According to r2SCAN, Sr₆CdZr(BO₃)₆ in R3̄ has a Vzz(Sr) of 6.06 ×10²¹ V/m², an asymmetry parameter of the electric field gradient at Sr of 0.98, a magnitude of CQ(Sr) of 44.7 MHz, a highest NQR transition frequency for Sr of 6.83 MHz, a Vzz(Cd) of -2.78 ×10²¹ V/m² and an asymmetry parameter of the electric field gradient at Cd of 0.00. At the r2SCAN+rVV10 level, CsTmMnTe₃ in Cmcm shows a Vzz(Cs) of 4.18 ×10²¹ V/m², an asymmetry parameter of the electric field gradient at Cs of 0.30, a magnitude of CQ(Cs) of 0.347 MHz, a highest NQR transition frequency for Cs of 0.074 MHz, a Vzz(Mn) of -2.34 ×10²¹ V/m² and an asymmetry parameter of the electric field gradient at Mn of 0.21. According to r2SCAN, Rb₂CaThO₄ in P2/m has a Vzz(Ca) of 3.04 ×10²¹ V/m², an asymmetry parameter of the electric field gradient at Ca of 0.08, a magnitude of CQ(Ca) of 3.00 MHz, a highest NQR transition frequency for Ca of 0.642 MHz, a Vzz(Th) of 54.3 ×10²¹ V/m² and an asymmetry parameter of the electric field gradient at Th of 0.15. According to r2SCAN, LaPt₄Bi in F4̄3m has a Vzz(La) of 0.00 ×10²¹ V/m² and a Vzz(Bi) of 0.00 ×10²¹ V/m². According to r2SCAN, CeCr₂Si₂C in P4/mmm has a Vzz(C) of 2.10 ×10²¹ V/m² and an asymmetry parameter of the electric field gradient at C of 0.00. At the r2SCAN level, Y8P3OS4 in R-3m shows a Vzz(P) of -0.72 ×10²¹ V/m², an asymmetry parameter of the electric field gradient at P of 0.51, a Vzz(O) of 0.75 ×10²¹ V/m², an asymmetry parameter of the electric field gradient at O of 0.00, a magnitude of CQ(O) of 0.461 MHz and a highest NQR transition frequency for O of 0.138 MHz. At the r2SCAN+rVV10 level, Rb₅Nb₂S₄Br₉ in Immm shows a Vzz(Nb) of 11.1 ×10²¹ V/m², an asymmetry parameter of the electric field gradient at Nb of 0.23, a magnitude of CQ(Nb) of 85.9 MHz, a highest NQR transition frequency for Nb of 14.3 MHz, a Vzz(S) of 18.5 ×10²¹ V/m² and an asymmetry parameter of the electric field gradient at S of 0.21. According to r2SCAN, Ba₃Ti₂O₇ in I4/mmm has a Vzz(Ti) of -2.39 ×10²¹ V/m², an asymmetry parameter of the electric field gradient at Ti of 0.00, a magnitude of CQ(Ti) of 14.3 MHz and a highest NQR transition frequency for Ti of 3.06 MHz.